Computed values

formula & symmetry & functional & result \\
\hline
monoclinic NiCoF$_6$ & C2/m, monoclinic & r2SCAN+U & volume of the unit cell 382.1 Å³; number of formula units Z 4; volume per atom 11.94 Å³ \\
tetragonal HfTiO$_4$ & I-4m2, tetragonal & MACE-MPA-0 (machine-learned potential) & volume of the unit cell (12 atoms) 156.2 Å³ \\
rhombohedral Al$_2$AsSb & R3m, rhombohedral & DFT (LDA) & volume of the unit cell (hexagonal axes) 606.9 Å³; number of atoms in the cell 24; volume per atom 25.29 Å³ \\
S & Cmmm & DFT (LDA) & volume of the unit cell 32.17 Å³; number of atoms in the cell 2 \\
tetragonal Y$_4$AgZn$_3$ & P4/mmm, tetragonal & DFT-r2SCAN & volume of the unit cell (Z = 1) 183.3 Å³ \\
LaLu5Ru2Rh2 & P4mm & DFT-r2SCAN & volume of the unit cell (Z = 1) 219.1 Å³ \\
Bi2S2Se & R-3m & HSE06+D3 & volume of the unit cell (hexagonal axes) 410.7 Å³; number of formula units Z 3; volume per atom 27.38 Å³ \\
Sr2GaSi3 & Pmm2 & DFT-HSE06 & volume of the unit cell 139.2 Å³; number of atoms in the cell 6 \\
trigonal YSc$_4$InN$_6$ & P3m1, trigonal & DFT-r2SCAN & volume of the unit cell 145.4 Å³; number of atoms in the cell 12 \\
hexagonal ScAgGe & P-62m, hexagonal & DFT-r2SCAN & volume of the unit cell (9 atoms) 165.4 Å³; volume per atom 18.38 Å³ \\
orthorhombic CuAl$_3$ & Cmmm, orthorhombic & PET-OMAD-S (machine-learned potential) & volume of the unit cell (8 atoms) 117.4 Å³ \\
monoclinic Ce$_3$NCl$_3$ & P2$_1$/m, monoclinic & DFT-r2SCAN & volume of the unit cell 339.1 Å³; number of formula units Z 2 \\
Ca3SbBO3 & P63/mmc & r2SCAN+rVV10 & volume of the unit cell 288.3 Å³; number of atoms in the cell 16 \\
tetragonal BaAgO$_2$ & P4$_2$/mmc, tetragonal & DFT-r2SCAN & volume of the unit cell (8 atoms) 139.9 Å³ \\
RaUO3 & Imma & r2SCAN+U & volume of the unit cell 359.0 Å³; number of formula units Z 4 \\
trigonal Ti$_3$TaSn$_2$C$_2$ & P3m1, trigonal & DFT-r2SCAN & volume of the unit cell 120.0 Å³; number of formula units Z 1; volume per atom 15.00 Å³ \\
orthorhombic Cr$_3$B$_4$ & Immm, orthorhombic & optB86b-vdW & volume of the unit cell 111.1 Å³; number of atoms in the cell 14 \\
MnCoGe & Pnma & DFT-PBEsol & volume of the unit cell 148.3 Å³; number of atoms in the cell 12 \\
fluorite-type SnO2 & Fm-3m & r2SCAN+rVV10 & volume of the unit cell (Z = 4) 128.6 Å³ \\
CdHg5Se6 & P31m & vdW-DF2 & volume of the unit cell 383.1 Å³; number of atoms in the cell 12 \\
W2RuB2 & Cmmm & DFT-r2SCAN & volume of the unit cell 111.1 Å³; number of formula units Z 2; volume per atom 11.11 Å³ \\
trigonal ZnGa$_2$HfS$_6$ & P-3m1, trigonal & r2SCAN+rVV10 & volume of the unit cell 208.2 Å³; number of formula units Z 1 \\
trigonal Ta$_2$CuCS$_2$ & P3m1, trigonal & PET-OMAD-S (machine-learned potential) & volume of the unit cell (6 atoms) 85.67 Å³; volume per atom 14.28 Å³ \\
monoclinic Sc$_2$AlN & C2/c, monoclinic & DFT-r2SCAN & volume of the unit cell (Z = 12) 774.2 Å³ \\
monoclinic Ag$_2$Hg$_2$GeO$_5$ & C2, monoclinic & DFT-r2SCAN & volume of the unit cell 305.6 Å³; number of formula units Z 2 \\
orthorhombic LaCr$_3$As$_3$ & Pnma, orthorhombic & r2SCAN+rVV10 & volume of the unit cell 545.2 Å³; number of atoms in the cell 28; volume per atom 19.47 Å³ \\
orthorhombic LaNi$_2$BiC & Cmcm, orthorhombic & vdW-DF2 & volume of the unit cell 407.0 Å³; number of atoms in the cell 20 \\
tetragonal TiPt$_6$Zn & P4/mmm, tetragonal & DFT-r2SCAN & volume of the unit cell 119.0 Å³; number of formula units Z 1 \\
LiAl4Sb4I & Pmn21 & r2SCAN+rVV10 & volume of the unit cell (Z = 2) 594.6 Å³ \\
trigonal CsTlCl$_2$ & P-3m1, trigonal & DFT-PBEsol & volume of the unit cell 143.6 Å³; number of formula units Z 1; volume per atom 35.91 Å³ \\
Y2Ni4CuSb3 & P-4m2 & DFT-r2SCAN & volume of the unit cell (Z = 1) 178.6 Å³ \\
orthorhombic CaAl$_2$HfO$_6$ & Pbca, orthorhombic & DFT-r2SCAN & volume of the unit cell 990.4 Å³; number of formula units Z 8 \\